We ran DFT (r2SCAN) on Ba₂PdRh₃Sb₄ (P4̄m2) and found that its real part of the dielectric function at 633 nm is -2.3 and its ε″(633 nm) is 8.9.

We ran r2SCAN+rVV10 on BrHPaTe (R3m) and found that its real part of the dielectric function at 633 nm is 9.8 and its ε″(633 nm) is 1.7.